{"formula": "B2 VRu", "xc": "r2SCAN", "transport spin polarization (negative if minority spins dominate) [%]": 50, "ħω_p (minimum over directions) [eV]": 6.72, "ωp (maximum over directions) [eV]": 6.72, "resistivity scaling figure of merit ρ0 × λ [10⁻¹⁶ Ω m²]": 5.8, "product of bulk resistivity and mean free path along the most favourable axis [10⁻¹⁶ Ω m²]": 5.8, "resistivity–mean free path product along the least favorable axis [10⁻¹⁶ Ω m²]": 5.8}
{"formula": "Ba2BiF2", "sg": "I4/mmm", "xc": "r²SCAN+rVV10", "transport spin polarization (negative if minority spins dominate) [%]": 0.00, "root mean square Fermi velocity [10⁵ m/s]": 9.08, "ħω_p (minimum over directions) [eV]": 0.06, "resistivity scaling figure of merit ρ0 × λ [10⁻¹⁶ Ω m²]": 31.2, "product of bulk resistivity and mean free path along the most favourable axis [10⁻¹⁶ Ω m²]": 20.8, "Drude plasma frequency for E ∥ a [eV]": 4.64}
{"formula": "2H Cu3Al martensite", "xc": "r2SCAN", "transport spin polarization (negative if minority spins dominate) [%]": 0.00, "ħω_p (minimum over directions) [eV]": 7.36, "ωp (maximum over directions) [eV]": 8.94, "resistivity scaling figure of merit ρ0 × λ [10⁻¹⁶ Ω m²]": 7.9, "product of bulk resistivity and mean free path along the most favourable axis [10⁻¹⁶ Ω m²]": 6.8, "resistivity–mean free path product along the least favorable axis [10⁻¹⁶ Ω m²]": 9.2}
{"formula": "hexagonal UCoAl4", "sg": "P-62m, hexagonal", "xc": "r2SCAN", "transport spin polarization (negative if minority spins dominate) [%]": 0.00, "ħω_p (minimum over directions) [eV]": 1.41, "ωp (maximum over directions) [eV]": 1.82, "resistivity scaling figure of merit ρ0 × λ [10⁻¹⁶ Ω m²]": 38.6, "product of bulk resistivity and mean free path along the most favourable axis [10⁻¹⁶ Ω m²]": 28.2, "resistivity–mean free path product along the least favorable axis [10⁻¹⁶ Ω m²]": 47.4}
{"formula": "cubic Ti3Ni2Ga", "sg": "Fd-3m, cubic", "xc": "r2SCAN", "transport spin polarization (negative if minority spins dominate) [%]": 37, "ħω_p (minimum over directions) [eV]": 1.71, "ωp (maximum over directions) [eV]": 1.71, "resistivity scaling figure of merit ρ0 × λ [10⁻¹⁶ Ω m²]": 27.2, "product of bulk resistivity and mean free path along the most favourable axis [10⁻¹⁶ Ω m²]": 27.2, "resistivity–mean free path product along the least favorable axis [10⁻¹⁶ Ω m²]": 27.2}
{"formula": "tetragonal Rh4Zn3Sb", "sg": "I4/mmm, tetragonal", "xc": "r2SCAN", "transport spin polarization (negative if minority spins dominate) [%]": 0.00, "ħω_p (minimum over directions) [eV]": 4.60, "ωp (maximum over directions) [eV]": 4.60, "resistivity scaling figure of merit ρ0 × λ [10⁻¹⁶ Ω m²]": 21.3, "product of bulk resistivity and mean free path along the most favourable axis [10⁻¹⁶ Ω m²]": 21.0, "resistivity–mean free path product along the least favorable axis [10⁻¹⁶ Ω m²]": 22.0}
{"formula": "1T-NbSe2", "xc": "r²SCAN+rVV10", "transport spin polarization (negative if minority spins dominate) [%]": 0.00, "root mean square Fermi velocity [10⁵ m/s]": 4.94, "ħω_p (minimum over directions) [eV]": 2.41, "resistivity scaling figure of merit ρ0 × λ [10⁻¹⁶ Ω m²]": 14.9, "product of bulk resistivity and mean free path along the most favourable axis [10⁻¹⁶ Ω m²]": 11.6, "resistivity–mean free path product along the least favorable axis [10⁻¹⁶ Ω m²]": 33.9}